Computed values

| Compound | Space group | Functional | Result |
|---|---|---|---|
| gray arsenic | - | PBEsol+D3(BJ) | volume of the conventional unit cell (hexagonal axes, 6 atoms) 119.1 Å³ |
| LaRuZn$_{11}$ | #12 | r2SCAN | volume of the unit cell 410.3 Å³; number of formula units Z 2; volume per atom 15.78 Å³ |
| Ti$_{3}$SbN | #63 | r2SCAN | cell volume 296.8 Å³; number of formula units Z 4 |
| HfZrNbN3 | Imm2 | rev-vdW-DF2 | cell volume (12 atoms) 136.8 Å³ |
| Co3AgPd2Sb6 | R-3 | HSE12 | cell volume (hexagonal axes, Z = 3) 672.1 Å³ |
| Ta$_{3}$NbMo$_{2}$ | #139 | MACE-MPA-0 (machine-learned potential) | volume of the unit cell 414.9 Å³; number of formula units Z 4 |
| Al$_{5}$Ga | #5 | PBEsol | cell volume V (24 atoms) 543.3 Å³; volume per atom 22.64 Å³ |
| zincblende SnGe | - | r2SCAN | unit cell volume 230.3 Å³; number of formula units Z 4 |
| Ti4CoZn3 | P4/mmm | HSE06 | unit cell volume 117.0 Å³; number of atoms in the cell 8; volume per atom 14.62 Å³ |
| CoAg3Au3In5 | P3m1 | N12 | unit cell volume 255.2 Å³; number of formula units Z 1 |
| FrCuMgSe$_{2}$ | #67 | r²SCAN+rVV10 | cell volume (20 atoms) 577.2 Å³; volume per atom 28.86 Å³ |
| Sr4Rh3C5 | C2/m | r2SCAN | cell volume (24 atoms) 456.7 Å³ |